{"compound": "Ti3Se5Te", "space_group": "P31m", "method": "PBEsol+DMFT", "electronic specific heat coefficient [mJ/(mol K²)]": 6.858}
{"compound": "NiSi2", "space_group": "Pnnm", "method": "PBEsol+DMFT", "electronic specific heat coefficient [mJ/(mol K²)]": 2.421}
{"compound": "ZrTiMoPt", "space_group": "F-43m", "method": "r2SCAN", "energy above the hull (EAH) [meV atom⁻¹]": 88, "cohesive energy of the solid [eV per atom]": 6.02, "D(E_F) [per eV per atom]": 0.43, "unrenormalized Sommerfeld coefficient γ_0 [mJ/(mol K²)]": 4.04, "density [g/cm³]": 10.61, "DFT+SOC formation energy [eV per atom]": -0.605}
{"compound": "Sr2Cu2SbAs", "space_group": "P-6m2", "method": "r2SCAN", "energy above the hull (EAH) [meV atom⁻¹]": 21, "cohesive energy of the solid [eV per atom]": 3.67, "D(E_F) [per eV per atom]": 0.04, "unrenormalized Sommerfeld coefficient γ_0 [mJ/(mol K²)]": 0.48, "density [g/cm³]": 5.69, "DFT+SOC formation energy [eV per atom]": -0.868}
{"compound": "YPt4Au8", "space_group": "I4/mmm", "method": "r2SCAN", "energy above the hull (EAH) [meV atom⁻¹]": 112, "cohesive energy of the solid [eV per atom]": 4.42, "D(E_F) [per eV per atom]": 0.37, "unrenormalized Sommerfeld coefficient γ_0 [mJ/(mol K²)]": 11.4, "density [g/cm³]": 16.96, "DFT+SOC formation energy [eV per atom]": -0.244}
{"compound": "In2O3-ZnO-GeO2 glass (34.1 mol% GeO2 and 22 mol% In2O3, balance ZnO)", "method": "r2SCAN+rVV10", "remark": "a learned potential made the glass", "vibrational entropy at 300 K [k_B per atom]": 2.59, "vibrational zero-point energy [meV atom⁻¹]": 65.6}
{"compound": "Ti2Os2Ir2ZnSi", "space_group": "R-3m", "system": "element: Zn", "method": "r2SCAN, harmonic", "ratio of upper to lower edge energy of the lowest-energy phonon gap with the r2SCAN meta-GGA (taken as 1 if gapless)": 1.04, "DFT-r2SCAN zero point energy [meV atom⁻¹]": 37.8, "vibrational entropy S_vib at 298 K (r2SCAN) [J/(mol K)]": 230.4, "average vibrational frequency of Zn (r2SCAN) [cm-1]": 195, "average force constant of the Zn atoms from the r2SCAN meta-GGA [N/m]": 154, "RMS displacement of Zn along one axis at 0 K (r2SCAN) [Å]": 0.0378}
{"compound": "Sc2CoPt", "space_group": "Fm-3m", "method": "r2SCAN", "energy above the hull (EAH) [meV atom⁻¹]": 0.0, "cohesive energy of the solid [eV per atom]": 5.47, "D(E_F) [per eV per atom]": 0.31, "unrenormalized Sommerfeld coefficient γ_0 [mJ/(mol K²)]": 2.92, "density [g/cm³]": 8.49, "DFT+SOC formation energy [eV per atom]": -0.853}